DFT results

Compound & Space group & Theory & Remark & dω_max/dP [cm-1/GPa] & −∂ln ν/∂ln V for the topmost phonon mode & Minimum of −∂ln ω_i/∂ln V over modes with ω_i ≥ 50 cm-1 & B_0 [GPa] \\
\hline
BaCr2P4O14 & P-1 & r2SCAN+U & - & 2.4 & 0.12 & 0.12 & 60 \\
Au5Sr & P6/mmm & r2SCAN & - & 5.1 & 3.02 & 2.1 & 101 \\
AlGaMnSe4 & I-4 & r2SCAN+rVV10 & - & 5.8 & 0.67 & -0.2 & 42 \\
L12 Fe3Ge & - & r2SCAN & - & 3.3 & 1.81 & 1.66 & 164 \\
Sn3Ba & P6_3/mmc & r2SCAN & In frozen waves, with the same functional and other k-points, the mode nearest to the one at 146 cm⁻¹ lies at 132, so that frequency is doubtful & 2.0 & 0.50 & 0.3 & 34 \\
InAuLa & P-62m & r2SCAN & - & 3.1 & 1.60 & 1.6 & 77 \\
pyrochlore In2Si2O7 & - & r2SCAN & - & 4.5 & 1.40 & 0.6 & 263 \\
Mo2O3 & R-3c & r2SCAN+U & - & 5.7 & 1.70 & -1.15 & 195 \\